La2YRhO6 in Pmc21, #26
functional: r²SCAN
net spin moment: 0.00 μB per atom